First-principles data

Crystal & Space group & System & Theory & Remark & Result \\
\hline
CrRu2 & Pnma & (010) surface, 8.0 Å film & PBEsol & - & electronic density of states near the Fermi level (within about 0.2 eV) 1.063 states/eV per atom \\
PaS2I & Pmmn & calculated at 300 K & r2SCAN+rVV10 & - & phonon thermal conductivity in the a direction inside one 100 nm grain 4.5 W m⁻¹ K⁻¹; κL ∥ b (within one 100 nm grain) 3.2 W m⁻¹ K⁻¹; κL along c in a single 100 nm grain 0.65 W m⁻¹ K⁻¹ \\
YCuF6 (yttrium copper fluoride) & R-3 & - & r2SCAN & - & C11 45.4 GPa; C12 -11.5 GPa; C13 21.3 GPa; C33 78.0 GPa; C44 45.5 GPa; C14 -20.5 GPa \\
silicon germanium oxide glass (Si0.85Ge0.15O2) & - & - & r2SCAN+rVV10 & a learned potential made the glass; the cells have voids & average Born effective charge of Ge 3.18 e; average Born effective charge of O -1.61 e; average Born effective charge of Si 3.23 e \\
C7H5NO5Pb & P21/c & - & r2SCAN+rVV10 & - & atomic volume 10.2 Å^3/atom \\
Cd2TaNbO7 (cadmium tantalum niobium oxide) & Cm & - & HSE06+BSE & - & Eb^exc of the direct-exciton ground state 0.782 eV; optical gap (lowest bright exciton) 4.264 eV; optical absorption threshold at 10 per micron 4.273 eV; reflectance R at λ = 589 nm 12.60 %; index of refraction at 589 nm 2.101 \\
intermetallic ZnGa3Al4 & Pmna & - & r2SCAN & - & ρλ along the worst axis 7.39 ×10⁻¹⁶ Ω m² \\
intermetallic CaYPt2 & P4/mmm & - & PBEsol with spin–orbit coupling & - & unscreened plasma energy ħω_pl 5.8 eV; vF,rms 0.79 ×10⁶ m/s; electron–phonon coupling-weighted log-average phonon energy ħω_log 8.9 meV; Allen–Dynes root-mean-square phonon frequency ω2 12 meV; λ⟨ω²⟩ 35 meV²; energy below which phonons contribute 50% of the EPC constant λ 7.9 meV \\